crystal  symmetry  case  method  remark  result
RbPaS3  Pm-3m  Pa vacancy  r2SCAN+rVV10 with HSE06 band edges  -  unpaired electron number in the q = +1 state 0.00; unpaired electron number in the q = 0 state 1; unpaired electron number in the q = -1 state 0.00; unpaired electron number in the q = -5 state 0.00
rhombohedral Ga2CaAs2O7  R32, No. 155  -  r²SCAN  without LO-TO splitting  top zone-centre optical mode 951 cm⁻¹
trigonal Cd6SSe5  P31m, No. 157  -  PBEsol  -  B0 54 GPa
monoclinic Al2Sr3P4  C2/c, No. 15  Al_P center, site 8f at 0.12 0.32 0.02  HSE06  -  donor level (+1/0) above Ev 0.63 eV; donor level (+1/0) below Ec 1.35 eV; acceptor level (0/−1) above Ev 1.04 eV; acceptor level (0/−1) below Ec 0.94 eV; double acceptor level (−1/−2) above Ev 1.72 eV; double acceptor level (−1/−2) below Ec 0.26 eV
monoclinic W2Ca2N5  C2/m, No. 12  +1.5% shear strain between [010] and [001]  r²SCAN  -  mean nearest-neighbour (NN) spacing 1.973 Å; shortest bond length from W to its first coordination sphere 1.778 Å; maximum first-shell W–neighbour separation r_max 2.134 Å
rhombohedral BaMgC2O6  R-3c, No. 167  -  HSE06  -  theoretical electronic band gap 6.24 eV
hexagonal Co3Y2Ge  P6_3/mmc, No. 194  -  PBEsol  -  B0 138 GPa
triclinic Pd2Ni6PtFeMn2  P1, No. 1  -  PET-OMat-S (machine-learned potential)  -  transverse wave speed cT in a polycrystalline solid 2.854 km s⁻¹; elastic-constant Debye temperature TD 407.8 K
monoclinic C4H6ClCuN10  P2/c, No. 13  valence-band holes  r2SCAN + spin-orbit coupling  The undoped crystal's own electrons and holes change the coefficient by 10 μV/K or more up to 10¹⁸ per cm³ at 300 K, up to 10²⁰ at 600 K and up to 10²⁰ at 900 K, and the second set's often at heavier doping and lower temperature too. Those values hang on the gap, and on giving electrons and holes the same relaxation time. r2SCAN usually makes a gap too narrow. HSE06 gives these bands a gap of 1.34 eV; The holes are so heavy that they may hop rather than move in bands, which the calculation assumes  absolute Seebeck coefficient S(T = 900 K) at doping level N = 1e+18 cm⁻³ 179 μV/K; absolute Seebeck coefficient S(T = 900 K) at doping level N = 1e+19 cm⁻³ 184 μV/K; absolute Seebeck coefficient S(T = 900 K) at doping level N = 1e+20 cm⁻³ 225 μV/K; absolute Seebeck coefficient S(T = 900 K) at doping level N = 1e+21 cm⁻³ 165 μV/K
tetragonal AcCeB12  P4/mmm, No. 123  -  r²SCAN  -  N(EF) 0.17 per eV per atom
orthorhombic MnAlSb2O8  Cmmm, No. 65  -  HSE06  -  maximum local spin moment 3.792 μB
Pb8Ti15MoO40  Cm  (100) surface  r²SCAN  may be polar  surface energy per unit area 0.48 J/m^2
rhombohedral Cs3AsO3  R-3c, No. 167  -  r2SCAN0  -  average volume per atom 27.1 A^3/atom
orthorhombic AgNa3S2  Ibam, No. 72  -  HSE06  -  theoretical electronic band gap 3.25 eV
saltonseaite (MnNaK3Cl6)  -  -  r2SCAN+U+rVV10  -  electron DOS effective mass 24 m₀; effective density of states in the conduction band at 300 K 2.9e+21 cm^-3; energy offset of the next same-spin conduction band 0.00 eV; mh* 5.4 m₀; mdh* 10 m₀; effective density of states at the valence band edge at 300 K 8.3e+20 cm^-3
monoclinic Ti4Gd2O11  C2/c, No. 15  at 300 K  r²SCAN  -  intragranular κ_lat along the a axis (grain size 100 nm) 1.8 W/m-K; κL along b in a single 100 nm grain 2.8 W/m-K; intragrain lattice thermal conductivity along c for a grain size of 100 nm 2.3 W/m-K